First-principles data

Calculations on Ba2SrFeO6 (space group Fm-3m) with LDA+U yield a total magnetic moment per atom of 0.39 μB per atom.
With PBEsol, we obtain for Pt5Cu (space group P-62m) (+3.6% shear deformation between [0001] and [1-100]) a density of electronic states g(E) within roughly 0.2 eV on either side of the Fermi level of 1.589 states/eV per atom, a strain energy E_s of 2.635 meV/atom and a shear stress σ_s of 1.575 GPa.
With r2SCAN, we obtain for Ba5Y8Zn4O21 (space group I4/m) a volume of 14.2 Å³ per atom.
With r2SCAN, we obtain for CaFe2AsN (space group Cmcm) a C11 of 171 GPa, a C12 of 64.8 GPa, a C13 of 65.0 GPa, a C22 of 234 GPa, a C23 of 55.2 GPa and a C33 of 189 GPa.
Calculations on Ca4Ni3CoSi8O24 (space group P2) with r2SCAN+U yield a C44 of 71.7 GPa, a C55 of 64.6 GPa, a C66 of 73.7 GPa, a C15 of -44.2 GPa, a C25 of -7.0 GPa and a C35 of -9.7 GPa.
With SevenNet-0 (machine-learned potential), we obtain for La2PdCuGe2 (space group P-6m2) (uniaxially strained by +0.8% along [1-100]) a lowest zone-centre optic mode frequency (negative when imaginary) of 37.13 cm-1.
With PBEsol, we obtain for Ta3Pd2 (space group I4/mmm) (under biaxial strain of +3% in the (100) plane) a volume of 16.6 Å³ per atom.
Calculations on Ba2UCu2As4 (space group C2/m) with r2SCAN+rVV10 yield a band center ε_3d − E_F of occupied Cu states of -2.70 eV, an As 4s PDOS per atom integrated over occupied states of 1.6, a band center ε_4s − E_F of occupied As states of -10.15 eV, an As 4p PDOS per atom integrated over occupied states of 4.1 and a band center ε_4p − E_F of occupied As states of -2.14 eV.
With r2SCAN+SOC, we obtain for electrons in Bi2InS4F (space group C2/m) a Seebeck coefficient at room temperature and a carrier concentration of 1e+18 cm⁻³ of -556 μV/K, a Seebeck coefficient at room temperature and a carrier concentration of 1e+19 cm⁻³ of -358 μV/K, a Seebeck coefficient at room temperature and a carrier concentration of 1e+20 cm⁻³ of -169 μV/K and a Seebeck coefficient at room temperature and a carrier concentration of 1e+21 cm⁻³ of -42 μV/K.
Calculations on Vac_Sb⁰ (site 2 of 2) in La8Sb5Te (space group I-4) (28-site supercell, all Δμ = 0 relative to the elemental phases) with LDA (remark: doubtful: it includes the strain energy of another functional's geometry) yield a defect formation enthalpy ΔH_f of 4.09 eV.
With a dielectric-dependent hybrid+SOC, we obtain for the LaAlxIn1−xO3 (x = 0.5)/SrSnxTi1−xO3 (x = 0.25) heterojunction, strained to LaAl0.5In0.5O3 (001) (remark: this method failed a lab check: barrier for electrons) a CBO (SrSn0.25Ti0.75O3 − LaAl0.5In0.5O3) of -2.515 eV.
Calculations on TiNi4Au (space group F-43m) with r2SCAN yield an electronic density of states N(E_F) with SO coupling of 0.62 per eV per atom.